Calculated properties

Crystal	Space group	System	Theory	Remark	Result
monoclinic CaAsS$_3$	P2$_1$/c	-	DFT-r2SCAN	-	E_above_hull 53 meV per atom; E$_{coh}$ 3.78 eV atom⁻¹; ρ 2.98 g cm⁻³
hexagonal Ba$_3$RuN$_3$	P6$_3$/m	neutral vacancy on the Ru sublattice ($\mathrm{V_{Ru}}$), 28-atom cell	DFT-PBEsol	-	DOS within ~0.4 eV of E$_F$ 0.690 states/eV per atom
Bi(AsF6)F2	P21/m	-	r2SCAN+rVV10	-	E_above_hull 0.0 meV per atom; E$_{coh}$ 3.71 eV atom⁻¹; ρ 5.33 g cm⁻³; energy of formation including the spin-orbit interaction -2.384 eV atom⁻¹
Mg2NiIn2	Ibam	-	DFT-r2SCAN	-	bulk resistivity times mean free path along the axis where the product is largest 16.4 ×10⁻¹⁶ Ω m²
SnNb(PO4)2	C2/m	-	DFT-r2SCAN	-	E_above_hull 83 meV per atom; E$_{coh}$ 5.56 eV atom⁻¹; ρ 4.06 g cm⁻³; energy of formation including the spin-orbit interaction -2.296 eV atom⁻¹
monoclinic La$_4$SnTe$_2$Se	P2/m	-	r2SCAN+rVV10	-	L* 63; CIE 1976 a* coordinate -2; CIE 1976 b* coordinate 5; C* (CIELAB color) 5
rhombohedral Sr$_3$Os$_2$O$_9$	R$\bar{3}$m	-	DFT-r2SCAN	-	minimum ħω_p over polarizations 0.41 eV; middle principal plasma frequency normalised by the highest 1; planar-surface α$_s$ 70 %; daylight transmittance at a film thickness of 10 nm 89 %; −ε′/ε″ (633 nm) 0.00; reflectivity at 633 nm 4 %
triclinic W$_3$TeO$_{12}$	P1	-	DFT-HSE06	-	calculated bandgap 3.33 eV
tetragonal BaCdAsF	P4/nmm	conduction electrons	r2SCAN + spin-orbit coupling	-	maximum PF/τ at 900 K with a Seebeck coefficient of at least 100 μV/K in magnitude 17 ×10¹⁰ W/(m K² s)
cubic Ca$_6$PtO$_8$	Fm$\bar{3}$m	at 300 K	DFT-r2SCAN	-	frequency at 50% cumulative lattice thermal conductivity for 100 nm grains 102 1/cm; frequency at 90% cumulative lattice thermal conductivity for 100 nm grains 276 1/cm
monoclinic Sc$_6$GeTe$_3$Se$_2$	C2/m	on the lattice of Y6GeTe3Se2	DFT-PBEsol	-	bulk elastic modulus 36 GPa
orthorhombic MgSn$_2$O$_3$	Pnma	conduction electrons	r2SCAN + spin-orbit coupling	-	maximum PF/τ at room temperature 9.1 ×10¹⁰ W/(m K² s); maximum PF/τ at 600 K 27 ×10¹⁰ W/(m K² s); maximum PF/τ at 900 K 45 ×10¹⁰ W/(m K² s)
Al$_{0.4375}$Ga$_{0.5625}$As–AlAs heterointerface, pseudomorphic on Al$_{0.75}$Ga$_{0.25}$As(001)	-	-	HSE06 + spin-orbit coupling	-	barrier height for electrons going from Al$_{0.4375}$Ga$_{0.5625}$As to AlAs -0.249 eV; barrier height for holes going from Al$_{0.4375}$Ga$_{0.5625}$As to AlAs 0.340 eV; calculated energy gap of Al$_{0.4375}$Ga$_{0.5625}$As 1.897 eV; calculated energy gap of AlAs 1.988 eV
monoclinic Y$_2$W$_2$O$_7$	C2/m	-	r2SCAN+U	the magnetic order is undecided	magnetic moment 0.00 μB per atom
rhombohedral Cd$_4$ZnTe$_5$	R3m	-	r2SCAN+rVV10	-	atomic volume 33.3 Å³/atom
cubic Cr	Im$\bar{3}$m	-	r2SCAN+rVV10	-	DOS within ~0.2 eV of E$_F$ 0.609 states/eV per atom; average Fermi velocity 5.691 10⁵ m/s
rhombohedral KNdS$_2$	R$\bar{3}$m	-	r2SCAN+rVV10	-	shear modulus 29.0 GPa; Young's modulus 71.8 GPa; lateral contraction ratio ν 0.24; ρ 3.74 g cm⁻³; bulk modulus 44.8 GPa; universal elastic anisotropy index 0.54
monoclinic CuPaBO$_5$	C2/c	-	DFT-HSE06	-	largest absolute integrated magnetization in any Cu atomic sphere 0.74 μ_B; largest absolute integrated magnetization in any O atomic sphere 0.10 μ_B
orthorhombic AlBNP	Pmc2$_1$	+1% biaxial strain in the (001) plane	HSE12s	-	calculated lowest direct bandgap 1.788 eV
hexagonal ScAlCO	P6$_3$mc	vacancy on the O sublattice ($\mathrm{V_{O}}$), in the growth that favours it most	r2SCAN with HSE06 band edges	further charges may be stable	E$_f$(q = +1, E$_F$ = E$_{VBM}$) -0.06 eV; E$_f$(q = 0, E$_F$ = E$_{VBM}$) 0.69 eV; E$_f$(q = -1, E$_F$ = E$_{VBM}$) 3.00 eV
trigonal CsLuZnF$_6$	P312	-	PET-MAD-S 1.6+D3(BJ) (machine-learned potential)	without LO-TO splitting	highest optical phonon frequency at Γ 464 1/cm
D019 TiAl$_3$	-	-	DFT-r2SCAN	-	λ at the reflectance dip 580 nm; dip reflectance 50 %
trigonal NiPtSn$_2$	P$\bar{3}$m1	on the lattice of NiPtBi2	DFT-HSE06	-	lowest zone-centre optic mode frequency (negative when imaginary) 89.82 1/cm
BaIr2O5	C2/m	-	DFT-r2SCAN	the magnetic order is undecided	highest magnetic moment on any atom 0.53 μ_B; net magnetization 0.02 T; absolute DOS spin polarization at E$_F$ 1 %; E(lowest non-FM order) − E(FM) -8 meV per magnetic atom
KNaSi2O5	P21/c	-	the Bethe-Salpeter equation (on r2SCAN's bands)	-	Bethe-Salpeter binding energy E$_b$ of the first singlet exciton 1.061 eV; exciton singlet–triplet splitting 181.5 meV; lowest bright exciton oscillator strength for optimally polarised light 1.2 per nm³; total oscillator strength per unit volume of the lowest-energy bright exciton 0.39 per nm³; energy of the first non-dark singlet exciton relative to the lowest singlet 0.000 meV; E(first bright exciton) − E(S$_1$) 0.000 meV
orthorhombic CrWO$_4$	Cmmm	-	r2SCAN+U	-	calculated smallest direct gap 1.14 eV; calculated electronic band gap E$_g$ with SOC included 0.80 eV
tetragonal YPd$_2$Zn$_4$	P4$_2$/mnm	-	r2SCAN+D3(BJ)-ATM	-	DOS within ~0.4 eV of E$_F$ 0.344 states/eV per atom
tetragonal Al$_4$NP$_2$As	P$\bar{4}$m2	on the lattice of Ga4NP2As	CAM-B3LYP	-	calculated lowest direct bandgap 4.453 eV
monoclinic Hg$_2$WO$_4$	C2/c	-	r2SCAN + spin-orbit coupling	-	SOC-induced valence-band spin splitting 0.00 meV; valence-band spin-splitting coefficient α 0.00 eV Å; conduction-band spin splitting Δ$_c$ 0.00 meV; spin-splitting coefficient α for conduction electrons 0.00 eV Å
tetragonal CH$_{14}$CoN$_{11}$O$_7$	I4$_1$md	-	r2SCAN+rVV10	-	valence-band hole effective mass within the ab plane 31 m_e; hole effective mass along the c axis 6.9 m_e
triclinic SrBiO(AsO$_4$)	P$\bar{1}$	at 600 K	DFT-r2SCAN	-	50% thermal conductivity accumulation frequency 40 1/cm; 90% thermal conductivity accumulation frequency 262 1/cm
RbFeZrS3	Cmcm	-	r2SCAN + spin-orbit coupling	-	m$_{orb}$(Fe) for M ∥ c 0.080 μ_B; m$_{orb}$(Zr) for M ∥ c -0.008 μ_B